We ran PBEsol on Ba2Zn2SiGe [P-6m2] and found that its lowest zone-centre optic mode frequency (negative when imaginary) is 65.36 cm⁻¹.
We ran r²SCAN+rVV10 on amorphous Si69Al31 oxynitride with 17% N (remark: a learned potential made the glass) and found that its density is 2.646 g/cm³, its E-modulus is 116.720 GPa, its mean number of nearest neighbours around a cation is 4.095, its mean bond length is 1.702 Å and its formation energy is -2.628 eV/atom.
We ran rVV10 on TiMo2Se6 [P3m1] (-1.5% biaxial strain in the (0001) plane) (remark: without LO-TO splitting) and found that its highest Γ-point phonon frequency is 326 cm⁻¹.
We ran r²SCAN+rVV10 on La3PTe2 [P-3m1] and found that its La–P nearest-neighbor distance is 3.00 Å and its La–Te nearest-neighbor distance is 3.21 Å.
When La3Co2Si2N3 [I4/mmm] is calculated with r2SCAN, the atomic volume is 16 Å³ per atom.
We ran r²SCAN+rVV10 on C3H10N2O2 [Pna2_1] and found that its H–N nearest-neighbor distance is 1.02 Å, its C–H nearest-neighbor distance is 1.09 Å and its C–O nearest-neighbor distance is 1.27 Å.
We ran PBEsol on Al4Ni2CuPt [Amm2] and found that its D(E) averaged from about 0.2 eV below to about 0.2 eV above EF is 0.310 states/eV per atom.
When La2TeS2 [I-42d] is calculated with r²SCAN+rVV10, the density is 5.58 g/cm³, the E_hull (compound itself excluded from the hull) is 120 meV/atom and the cohesive energy per atom is 5.65 eV/atom.